Simulation summary

r2SCAN+U run on YW₂MoO₈ (yttrium tungsten molybdenum oxide) (P2/c) finished: hole mass (at 22° from [10−1]) = 6.7 m_e, hole mass (at 20° from [101]) = 13 m_e, hole mass (along b) = 40 m_e
r2SCAN+rVV10 run on Na₃Ba₃BiAs₂ (sodium barium bismuth arsenide) (P6̄2m) finished: hole mass (in the ab plane) = 1.4 m_e, hole mass (along c) = 0.25 m_e
DFT (r2SCAN) run on Na3NpS4 (P2/c) finished: hole mass (along c) = 2.6 m_e, hole mass (along b) = 4.5 m_e
DFT (r2SCAN) run on LaBi₇Ti₆O₂₄ (lanthanum bismuth titanium oxide) (P1) finished: hole mass (at 3° from b) = 2.5 m_e, hole mass (at 3° from a) = 13 m_e
r2SCAN+rVV10 run on Cs₂GeOSeS (C2/m) finished: hole mass (along b) = 0.73 m_e, hole mass (at 20° from the normal to the ab plane) = 4.3 m_e, hole mass (along [10−1]) = 7.9 m_e
DFT (r2SCAN) run on Ba₂NpF₈ (barium neptunium fluoride) (C2/m) finished: hole mass (along b) = 16 m_e
r2SCAN+rVV10 run on SrCeAg2Br8 (P-1) finished: hole mass (at 18° from the normal to the ab plane) = 1.5 m_e, hole mass (at 15° from [110]) = 2.8 m_e, hole mass (at 17° from [1−10]) = 12 m_e
r2SCAN+rVV10 run on C20H32Cl9In3P4 (P1) finished: hole mass (at 5° from b) = 1.9 m_e, hole mass (at 14° from the normal to the ab plane) = 8.0 m_e, hole mass (at 13° from a) = 18 m_e
r2SCAN+rVV10 run on CsCdHSe2 (Cmme) finished: hole mass (along b) = 0.71 m_e, hole mass (along c) = 1.1 m_e, hole mass (along a) = 2.2 m_e
DFT (r2SCAN) run on AgCoS₂ (silver cobalt sulfide) (P6₃/mmc) finished: hole mass (in the ab plane) = 3.5 m_e, hole mass (along c) = 1.2 m_e
r2SCAN+rVV10 run on Cs₃Sm₂TbTe₆ (cesium samarium terbium telluride) (C2/m) finished: hole mass (along b) = 0.38 m_e, hole mass (along a) = 0.38 m_e, hole mass (normal to the ab plane) = 2.6 m_e
DFT (r2SCAN) run on SrYF5 (C2/c) finished: hole mass (at 23° from a) = 2.3 m_e, hole mass (at 12° from [101]) = 6.3 m_e, hole mass (along b) = 9.9 m_e
r2SCAN+U run on RbNa2Mn3(P2O7)2Cl (C2/c) finished: hole mass (along b) = 42 m_e
DFT (r2SCAN) run on SrMg₂Al₂N₄ (strontium magnesium aluminum nitride) (Cm) finished: hole mass (at 8° from the normal to the bc plane) = 0.98 m_e, hole mass (at 8° from c) = 1.3 m_e, hole mass (along b) = 1.9 m_e
r2SCAN+rVV10 run on C₁₁H₁₂O₅ (P1) finished: hole mass (at 3° from a) = 2.0 m_e, hole mass (at 17° from the normal to the ac plane) = 9.7 m_e, hole mass (at 22° from the normal to the ab plane) = 39 m_e
r2SCAN+U run on Ni₂MnF₆ (nickel manganese fluoride) (P3̄1m) finished: hole mass (in the ab plane) = 9.2 m_e, hole mass (along c) = 3.9 m_e
r2SCAN+U run on CaAgCrCl6 (P-31c) finished: hole mass (in the ab plane) = 3.0 m_e, hole mass (along c) = 1.6 m_e
DFT (r2SCAN) run on Ag₂PdPt₃S₈ (silver palladium platinum sulfide) (P2/m) finished: hole mass (at 16° from c) = 0.43 m_e, hole mass (at 16° from the normal to the bc plane) = 1.7 m_e, hole mass (along b) = 1.9 m_e
DFT (r2SCAN) run on AcPtPuO6 (P-31c) finished: hole mass (in the ab plane) = 10 m_e, hole mass (along c) = 15 m_e
r2SCAN+rVV10 run on Rb₂CaMgSb₂ (rubidium calcium magnesium antimonide) (P4̄m2) finished: hole mass (in the ab plane) = 1.2 m_e, hole mass (along c) = 10 m_e
r2SCAN+U run on Cr₂O₃ (chromium oxide) (R3̄) finished: hole mass (in the ab plane) = 2.9 m_e, hole mass (along c) = 4.8 m_e
DFT (r2SCAN) run on PbBPO5 (P3121) finished: hole mass (in the ab plane) = 23 m_e, hole mass (along c) = 0.79 m_e
DFT (r2SCAN) run on RbTlSnF6 (P-31c) finished: hole mass (in the ab plane) = 5.0 m_e, hole mass (along c) = 2.0 m_e
r2SCAN+U run on Li₄AlCrO₆ (lithium aluminum chromium oxide) (C2) finished: hole mass (at 2° from a) = 2.3 m_e, hole mass (at 2° from the normal to the ab plane) = 3.6 m_e, hole mass (along b) = 4.4 m_e
r2SCAN+U run on Ba₅Mn₅O₁₄ (barium manganese oxide) (Ama2) finished: hole mass (along c) = 3.5 m_e, hole mass (along a) = 18 m_e, hole mass (along b) = 29 m_e
DFT (r2SCAN) run on Cs2TiW3O12 (R-3m) finished: hole mass (in the ab plane) = 3.5 m_e, hole mass (along c) = 1.7 m_e
r2SCAN+rVV10 run on PuIBrF (R3m) finished: hole mass (in the ab plane) = 7.6 m_e, hole mass (along c) = 45 m_e
DFT (r2SCAN) run on RbLuP₂O₇ (P2₁/c) finished: hole mass (at 11° from [101]) = 10 m_e, hole mass (along b) = 12 m_e, hole mass (at 18° from [10−1]) = 34 m_e
r2SCAN+rVV10 run on KNbPSe₅ (C2/m) finished: hole mass (along b) = 4.8 m_e, hole mass (at 11° from a) = 5.3 m_e, hole mass (at 11° from the normal to the ab plane) = 10 m_e
DFT (r2SCAN) run on Ba3Ga2TiO8 (P-3m1) finished: hole mass (in the ab plane) = 3.4 m_e, hole mass (along c) = 11 m_e
r2SCAN+rVV10 run on CsAu₂As (cesium gold arsenide) (Cmcm) finished: hole mass (along a) = 0.42 m_e, hole mass (along c) = 0.49 m_e, hole mass (along b) = 9.6 m_e
r2SCAN+U run on RbFeF4 (Pbcm) finished: hole mass (along c) = 6.1 m_e, hole mass (along b) = 12 m_e, hole mass (along a) = 32 m_e